Formula; Symmetry; Case; Method; Remark; Result
KCaBr3 (potassium calcium bromide); Pnma; -; r2SCAN+rVV10; -; "EFG tensor eigenvalue Vzz for K -0.75 ×10²¹ V/m²; K-site field-gradient asymmetry parameter 0.47; absolute value of eQV_zz/h at the potassium nucleus 1.10 MHz; highest-frequency K NQR line 0.567 MHz; EFG tensor eigenvalue Vzz for Ca 0.34 ×10²¹ V/m²; Ca-site field-gradient asymmetry parameter 0.21"
Sn8Sb3; R-3m; -; r2SCAN+rVV10; -; "absorption cross section per unit volume of a small sphere in water from 400 to 700 nm 4.9 μm²/μm³; absorption cross section per unit volume of a small sphere in water from 700 to 1350 nm 1.1 μm²/μm³"
Al3PAs2(100) surface; I-4m2; 4.0 Å slab; TASK; -; surface IP 6.04 eV
InNa4Br5(100) surface; I4/m; 19.2 Å slab; PBEsol; -; surface IP 4.20 eV
PaMnGe2O8; I-4m2; -; HSE06; -; largest magnitude of the magnetisation integrated over one Mn-centred atomic sphere 3.60 Bohr magnetons
InSbS; C2/m; sheet, 2 layers; HSE06+D3; -; energy of cleavage 0.22 J/m²
MnTiBa2O6; Fm-3m; same cell size and shape as Ba2ZrMnO6; HSE06; -; softest optical mode frequency at q = 0 (negative if unstable) -332.6 1/cm
InTiS2; R-3m; -; r2SCAN; -; "Re(ε) at 633 nm -3.6; ε2 at 633 nm 11"
WV; P21/m; -; r2SCAN; -; "EFG tensor eigenvalue Vzz for V 0.87 ×10²¹ V/m²; V-site field-gradient asymmetry parameter 0.80; absolute value of eQV_zz/h at the vanadium nucleus 1.10 MHz; highest-frequency V NQR line 0.219 MHz; EFG tensor eigenvalue Vzz for W -5.36 ×10²¹ V/m²; W-site field-gradient asymmetry parameter 0.97"
DyPdGa; Pnma; -; r2SCAN; -; "energy width ΔE of the hyperbolic window 0.00 eV; mean interband ε″ (800–2500 nm) 43"
SnAuLa(110) surface; F-43m; 12.2 Å slab; PBEsol; -; surface energy per unit area 1.17 J/m²
MnP4; Cc; interstitial H; r2SCAN with HSE06 band edges; -; "(1+/0) thermodynamic transition level above the valence band edge 1.08 eV; (1+/0) thermodynamic transition level below the conduction band edge 0.64 eV"
Ba3Si6O9N4; P3; at T = 300 K; r2SCAN; -; "frequency at 50% cumulative lattice thermal conductivity 48 1/cm; frequency at 90% cumulative lattice thermal conductivity 322 1/cm"
double perovskite strontium yttrium tantalate; -; F atom occupying an O lattice site (FO), Wyck. 4e, frac. coords [0.18, 0.02, 0.27]; r2SCAN with HSE06 band edges; further charges may be stable; "(1+/0) thermodynamic transition level above the valence band edge 4.92 eV; (1+/0) thermodynamic transition level below the conduction band edge 0.56 eV"
ordered IrSn0.75Ge0.25; Pm; -; r2SCAN; -; "reflectivity at 450 nm 49 %; reflectivity at 550 nm 52 %; reflectivity at 633 nm 54 %; reflectivity at 650 nm 55 %"
RbTlIn2Br4; P2/m; -; r2SCAN+rVV10; -; "EFG tensor eigenvalue Vzz for Rb 0.34 ×10²¹ V/m²; Rb-site field-gradient asymmetry parameter 0.95; absolute value of eQV_zz/h at the rubidium nucleus 1.10 MHz; highest-frequency Rb NQR line 0.630 MHz; EFG tensor eigenvalue Vzz for Tl -0.58 ×10²¹ V/m²; Tl-site field-gradient asymmetry parameter 0.47"
AlAg4Au(100) surface; Cmmm; 7.8 Å slab; EAM (force field); -; surface energy per unit area 1.00 J/m²
In2Te5(I); Cc; (010) surface, ending in Te over Te and Te, from the bulk band edges; HSE06; -; surface electron affinity 4.09 eV
a-(SnO2)0.335(ZnO)0.324(MgO)0.259(Ga2O3)0.081; -; -; r2SCAN+rVV10; "a learned potential made the glass; this method failed its lab check; its conductivities tend to be low"; "diffuson thermal conductivity (Allen-Feldman) at 300 K 0.845 W/m-K; coefficient of thermal diffusivity at 300 K 0.324 mm²/s"
tetragonal KAgO (110) on orthorhombic CsS (101); -; -; r2SCAN+rVV10; -; "interfacial work of separation 0.35 J/m²; closest atomic contact across the interface 2.84 Å; interface dipole potential step ΔV 0.77 eV"
ZnNpF6·3H2O; C2/c; -; r2SCAN+U; -; "⟨q_Bader⟩(Zn) 1.52 e; ⟨q_Bader⟩(Np) 2.89 e; ⟨q_Bader⟩(O) -1.24 e; ⟨q_Bader⟩(H) 0.64 e; ⟨q_Bader⟩(F) -0.76 e"
ZrRu2Si2; I4/mmm; -; r2SCAN; -; bulk resistivity times mean free path along the axis where the product is largest 16.1 ×10⁻¹⁶ Ω m²
AuCs4; Cmmm; -; r2SCAN+rVV10; -; formation energy from the elements -0.12 eV per atom
MnAs2O6; P-31m; -; PBEsol; -; me* 0.32 m_e